Calculated properties

[r2SCAN meta-GGA] BaRh2 (space group Fd-3m), on the lattice of SrRh2: density of electronic states g(E) within roughly 0.2 eV on either side of the Fermi level = 1.070 states/eV per atom, isotropically averaged Drude plasma energy = 4.279 eV, directionally averaged resistivity–mean free path product = 9.316 10⁻¹⁶ Ω m²
[HSE06 hybrid DFT] CsCdGaS3 (space group #17): calculated lowest direct bandgap = 2.98 eV
[PBEsol with the coupling to phonons] LiRh6Si4 (space group #187): Sommerfeld coefficient = 14.31 mJ/(mol K²)
[PET-OMat-S+D3(BJ) (machine-learned potential)] SnSiS2Se2 (space group #6), two-dimensional structure, 1-layer slab: cleavage energy Ecl = 0.3 J/m²
[r2SCAN meta-GGA] LaB6 (space group #221): total magnetic moment per atom = 0.0 μB/atom
[r²SCAN+D4] CuCd(OH)4 (space group Pm): mass density = 4.41 g cm⁻³, energy relative to competing phases = 77 meV per atom
[r2SCAN meta-GGA] EuRhSi (space group #129): ΔHf = -0.9 eV/atom
[r²SCAN+rVV10] K2Ga2Sb2O7 (space group #147): calculated energy gap = 3.6 eV
[r2SCAN meta-GGA] Li3NiNCl (space group #47): volume = 14 Å³/atom
[GGA-PBEsol] YGa2 (space group #191): lowest optical phonon frequency at Γ (imaginary shown as negative) = 35.13 1/cm
[r²SCAN+rVV10] RbP2N3S (space group #28): ΔHf = -0.6 eV/atom
[r2SCAN meta-GGA] pyrite-type PtSb2, indium incorporated on the antimony sublattice, 1 out of 16 (remark: doubtful: it includes the strain energy of another functional's geometry): ΔE_sub = 0.7 eV
[r2SCAN meta-GGA] KMnO4 (space group #88): mass density = 2.77 g cm⁻³, E_coh = 4.13 eV/atom [measured: KMnO4 (Pnma): density = 2.7 g/cm³ (293 to 298 K), cohesive energy = 2203.8 kJ/mol (enthalpy of atomisation at 298 K)]
[PBEsol, quasi-harmonic to first order] MnP-type WP (space group Pnma): PBEsol coefficient of linear thermal expansion (CLTE) at 300 K, averaged over the three axes = 6.3 10⁻⁶/K, average linear thermal expansion coefficient from 300 to 1000 K calculated with PBEsol = 7.0 10⁻⁶/K, PBEsol Grüneisen parameter γ at 300 K = 1.72
[HSE06 hybrid DFT] LiCoO2 (space group P-1): calculated lowest direct bandgap = 2.04 eV
[MS2] CdPbSe2 (space group #115): directional harmonic mean hole mass ⟨1/mh*⟩⁻¹ = 0.679 m₀